DFT results

Ca2Ta2O7 (C2/m); r²SCAN; volume of the conventional unit cell (22 atoms) 352.5 Å³; volume per atom 16.02 Å³
Pd12ZrGe2Si3 (P-6); PET-OMAD-S (machine-learned potential); unit cell volume 261.6 Å³; number of formula units Z 1
scheelite-type CaMoO4; MACE-MPA-0 (machine-learned potential); unit cell volume 330.9 Å³; number of atoms in the cell 24
PbHfN2 (Ima2); r²SCAN; cell volume V 288.6 Å³; number of formula units Z 4; volume per atom 18.04 Å³
ordered Ta0.75Nb0.25Mn (Pmmm); r²SCAN; cell volume V (8 atoms) 113.0 Å³
V2O5 (Cmcm); PBE+D3(BJ); unit cell volume (28 atoms) 402.3 Å³; volume per atom 14.37 Å³
Sr2AgSi (Amm2); r²SCAN; volume of the unit cell (Z = 2) 241.8 Å³
Cu3WO6 (Pa-3); r²SCAN; volume of the conventional unit cell (Z = 8) 934.4 Å³